First-principles data

Ta<sub>2</sub>NbO<sub>6</sub> (#136) / GGA-PBEsol (remark: without LO-TO splitting) / highest optical phonon frequency at Γ: 785 cm^-1
Mo<sub>3</sub>Ni<sub>5</sub> (#25) / PET-OMat-S (machine-learned potential) (remark: without LO-TO splitting) / highest optical phonon frequency at Γ: 254 cm^-1
AuCuGaAl (#67) / GGA-PBEsol (remark: without LO-TO splitting) / highest optical phonon frequency at Γ: 326 cm^-1
Ac<sub>2</sub>SiBr<sub>2</sub> (#164) / SevenNet-0+D3(BJ) (machine-learned potential) (remark: without LO-TO splitting) / highest optical phonon frequency at Γ: 240 cm^-1
Y<sub>4</sub>Si<sub>3</sub>Ge (#8) / r²SCAN (remark: without LO-TO splitting) / highest optical phonon frequency at Γ: 328 cm^-1
LuZr<sub>3</sub> (#187) / GGA-PBEsol (remark: without LO-TO splitting) / highest optical phonon frequency at Γ: 160 cm^-1
ScInW<sub>2</sub>O<sub>8</sub> (#164) / r2SCAN+U (remark: without LO-TO splitting) / highest optical phonon frequency at Γ: 1012 cm^-1
YBiNi<sub>2</sub>O<sub>6</sub> (#146) / r2SCAN+U (remark: without LO-TO splitting) / highest optical phonon frequency at Γ: 600 cm^-1